C₅H₅CoN₇O₂ (space group P2₁/c, monoclinic) | r²SCAN+rVV10 | other spins edge below the valence band top 0.37 eV | other spins edge above the conduction band bottom 0.42 eV
CsU(PO₄)₂ (space group C2/m, monoclinic) | r²SCAN+U | other spins edge below the valence band top 0.19 eV | other spins edge above the conduction band bottom 0.21 eV